Simulation summary

At the DFT-PBE level, the monoclinic AgAlSeTe (010) surface [Cc, #9] (13.2 Å film) shows a ⟨dNN⟩ of 2.540 Å, a film thickness t from the outermost nuclear positions of 12.23 Å and a shortest interatomic distance of 2.403 Å.
According to DFT-PBEsol, trigonal Li₂ZrN₂ [P-3m1, #164] (+2% uniaxial strain along [11-20], other dimensions held) has a ⟨dNN⟩ of 2.106 Å, a shortest N–neighbor distance in the first coordination shell of 2.074 Å and a maximum distance from N to its first-shell neighbors of 2.253 Å.
At the DFT-PBEsol level, YPd2In [Fm-3m] (on the lattice of YAu2In) shows a ⟨dNN⟩ of 2.980 Å and a mean Pd-site bond distance (CN = 8) of 2.980 Å.
According to DFT-PBEsol, cubic CsHgF₃ [Pm-3m, #221] (on the lattice of CsCdF3) has a ⟨dNN⟩ of 2.421 Å and a mean Hg-site bond distance (CN = 6) of 2.236 Å.
At the DFT-PBEsol level, the rhombohedral ScNbC₂ (11-20) surface [R-3m, #166] (9.5 Å film) shows a ⟨dNN⟩ of 2.124 Å, a film thickness t from the outermost nuclear positions of 7.883 Å and a shortest interatomic distance of 2.031 Å.
At the DFT (LDA) level, the rhombohedral NiSnSb₂ (11-20) surface [R3m, #160] (8.3 Å film) shows a ⟨dNN⟩ of 2.535 Å, a film thickness t from the outermost nuclear positions of 7.749 Å and a shortest interatomic distance of 2.480 Å.
At the DFT-PBEsol level, rhombohedral Co₃NiGeSi₃ [R3, #146] (+1.5% shear strain between [11-20] and [1-100]) shows a ⟨dNN⟩ of 2.314 Å, a shortest Co–neighbor distance in the first coordination shell of 2.290 Å and a maximum distance from Co to its first-shell neighbors of 2.787 Å.
At the DFT-PBEsol level, trigonal BaPb₂As₂ [P-3m1, #164] (on the lattice of BaCd2As2) shows a ⟨dNN⟩ of 2.897 Å and a mean Pb-site bond distance (CN = 4) of 2.963 Å.